First-principles data

C16H8Cl2CuN2O4 (space group #4) was studied in r²SCAN+rVV10, where its unit cell volume equals 714.8 Å³ and its number of atoms in the cell equals 66.

Within r²SCAN+rVV10, CuCrP2S6 (space group P21/c) is found to have a volume of the unit cell (Z = 4) of 787.2 Å³.

Within HSE06, Li2CdSiTe4 (space group #111) is found to have a conventional cell volume of 246.4 Å³ and a number of atoms in the cell of 8.

Within MACE-MPA-0 (machine-learned potential), Ca2TlInBr5Cl (space group #1) is found to have a unit-cell volume of 353.5 Å³ and a number of atoms in the cell of 10.

CrNbRuSe6 (space group #12) was studied in r²SCAN+rVV10, where its volume of the unit cell (72 atoms) equals 1510 Å³.

LaRu4P12 (space group #204) was studied in optB86b-vdW, where its unit cell volume equals 529.4 Å³ and its number of atoms in the cell equals 34.

BaRu (space group #194) was studied in LDA, where its cell volume V (4 atoms) equals 111.4 Å³.

CdZnO2 (space group #92) was studied in HSE06, where its unit cell volume equals 232.3 Å³ and its number of formula units Z equals 4.

Within r2SCAN, LaAuOSe (space group P4/nmm) is found to have a conventional cell volume of 158.9 Å³ and a number of atoms in the cell of 8.

Cu2W2O7 (space group #2) was studied in r2SCAN, where its volume of the conventional unit cell (Z = 2) equals 297.0 Å³.

K2Sn2Se3 (space group I213) was studied in r2SCAN, where its volume of the unit cell equals 1019 Å³ and its number of formula units Z equals 4.

Na2Al2O(BO3)2 (space group #147) was studied in r²SCAN+rVV10, where its unit-cell volume (Z = 1) equals 175.5 Å³.

Within r2SCAN, Mn2C (space group #140) is found to have a unit cell volume (Z = 4) of 113.0 Å³ and a volume per atom of 9.421 Å³.

Within r2SCAN, SrCdClF3 (space group #129) is found to have a cell volume V of 194.2 Å³ and a number of atoms in the cell of 12.

K3InAs2 (space group Ibam) was studied in r²SCAN+rVV10, where its unit cell volume (Z = 4) equals 790.3 Å³ and its volume per atom equals 32.93 Å³.

graphite (C) (space group #194) was studied in GFN1-xTB (tight binding), where its cell volume equals 34.18 Å³ and its number of atoms in the cell equals 4.

Within r2SCAN, ZnBe3Te4 (space group #121) is found to have a volume of the conventional unit cell of 384.3 Å³ and a number of atoms in the cell of 16.

Rb2PdF3Cl (space group Amm2) was studied in HSE06, where its volume of the unit cell (14 atoms) equals 329.5 Å³.

ordered In0.5Ga0.5S (space group #140) was studied in MACE-MPA-0 (machine-learned potential), where its unit cell volume (16 atoms) equals 402.3 Å³.

Within r²SCAN+D3(BJ), Hf2SnS4Se2 (space group #8) is found to have a volume of the unit cell (18 atoms) of 430.8 Å³ and a volume per atom of 23.93 Å³.

Within GFN1-xTB (tight binding), B5N4As (space group I-4m2) is found to have a unit cell volume (20 atoms) of 145.3 Å³ and a volume per atom of 7.263 Å³.

Within PBEsol, ordered CdS0.5Te0.5 (space group #156) is found to have a volume of the unit cell (8 atoms) of 234.9 Å³.

Within r²SCAN+U, TiVO3 (space group #148) is found to have a cell volume (hexagonal axes, 30 atoms) of 314.7 Å³.

RuPt2Au (space group #123) was studied in PET-OMAD-S (machine-learned potential), where its unit cell volume equals 60.17 Å³ and its number of atoms in the cell equals 4.

Within MACE-MPA-0 (machine-learned potential), ScNi4Al (space group Cmmm) is found to have a cell volume of 159.7 Å³ and a number of formula units Z of 2.

Within r²SCAN-L, C16 Zr2Ni (space group I4/mcm) is found to have a unit-cell volume of 221.6 Å³ and a number of formula units Z of 4.

Within PBEsol, YAuS2 (space group #166) is found to have a cell volume V (hexagonal axes, Z = 3) of 311.7 Å³.

Within PBE0, Rb2SrTa2O7 (space group #139) is found to have a unit cell volume of 362.2 Å³, a number of atoms in the cell of 24 and a volume per atom of 15.09 Å³.

ZrTa3C4 (space group #221) was studied in PBE, where its conventional cell volume equals 92.74 Å³ and its number of atoms in the cell equals 8.

Within r2SCAN, LuPd3 (space group #221) is found to have a cell volume of 66.40 Å³, a number of atoms in the cell of 4 and a volume per atom of 16.60 Å³.

Within MACE-MPA-0 (machine-learned potential), Cs2CuSnTeSe3 (space group #8) is found to have a unit cell volume of 573.8 Å³ and a number of atoms in the cell of 16.

Within SevenNet-l3i5 (machine-learned potential), IrP2 (space group #14) is found to have a unit cell volume (Z = 4) of 185.6 Å³.